thorium silicate (ThSiO4) (I4_1/a) was studied in PBE0, where its unit cell volume (Z = 4) equals 287.0 Å³.
AuNi2Zn (I4/mmm) was studied in r²SCAN, where its unit cell volume (Z = 2) equals 102.9 Å³.
CrN2W2Zr (P4mm) was studied in MACE-MPA-0 (machine-learned potential), where its unit cell volume equals 72.76 Å³ and its number of atoms in the cell equals 6.
Within HSE06, MgInNO (Pmc21) is found to have a unit cell volume (8 atoms) of 111.0 Å³.
Within PBEsol, hexagonal CsMgCl3 (P63/mmc) is found to have a unit cell volume (Z = 2) of 275.6 Å³.
Ru3SnTi2 (P-3m1) was studied in PBEsol, where its unit cell volume equals 88.62 Å³ and its number of formula units Z equals 1.
Within r²SCAN, H2InTi2 (I4/mmm) is found to have a unit cell volume of 117.6 Å³ and a number of formula units Z of 2.
Within PBEsol, simple cubic Bi (Pm-3m) is found to have a unit cell volume of 33.46 Å³ and a number of atoms in the cell of 1.
Ti2WAl2 (C2/m) was studied in HSEsol, where its unit cell volume (10 atoms) equals 156.0 Å³.
Hf9PtRe3Si (P6_3/mmc) was studied in r²SCAN, where its unit cell volume (28 atoms) equals 542.6 Å³.
Within r²SCAN+rVV10, C30H44N2O4 (P-1) is found to have a unit cell volume (80 atoms) of 654.4 Å³ and a volume per atom of 8.180 Å³.
BeCu2GeSe4 (I-42m) was studied in HSE06, where its unit cell volume (16 atoms) equals 327.2 Å³.
Within PBEsol, As2NiSrV (I-4m2) is found to have a unit cell volume of 189.7 Å³ and a number of atoms in the cell of 10.
LaLiP2Sn (Pnma) was studied in r²SCAN, where its unit cell volume equals 492.4 Å³, its number of atoms in the cell equals 20 and its volume per atom equals 24.62 Å³.
Within LDA, Pt6TaW (P-6m2) is found to have a unit cell volume of 120.4 Å³, a number of formula units Z of 1 and a volume per atom of 15.05 Å³.
Within PBEsol, CrTa4ZrB6 (P2/m) is found to have a unit cell volume (Z = 1) of 140.3 Å³.
Within mBEEF, AsP2Ta3 (P-6m2) is found to have a unit cell volume of 95.03 Å³, a number of formula units Z of 1 and a volume per atom of 15.84 Å³.
GeN4SnZn2 (I-4) was studied in r²SCAN, where its unit cell volume equals 197.9 Å³ and its number of formula units Z equals 2.
cadmium thiogallate (CdGa2S4) (P-42m) was studied in PET-OMat-S (machine-learned potential), where its unit cell volume (7 atoms) equals 163.8 Å³ and its volume per atom equals 23.41 Å³.
Within r²SCAN, Ca2CoNiSi6 (Amm2) is found to have a unit cell volume of 315.8 Å³ and a number of formula units Z of 2.
Within PET-OMat-S (machine-learned potential), body-centered cubic gold is found to have a unit cell volume of 36.01 Å³, a number of atoms in the cell of 2 and a volume per atom of 18.00 Å³.
Co2GaRh4Zn (R-3m) was studied in PBE, where its unit cell volume (hexagonal axes, Z = 3) equals 322.3 Å³.
ClINi (R3m) was studied in MACE-MPA-0+D3(BJ) (machine-learned potential), where its unit cell volume (hexagonal axes, Z = 3) equals 219.8 Å³ and its volume per atom equals 24.42 Å³.
Fe10CoPd (C2/m) was studied in PBEsol, where its unit cell volume equals 275.7 Å³ and its number of formula units Z equals 2.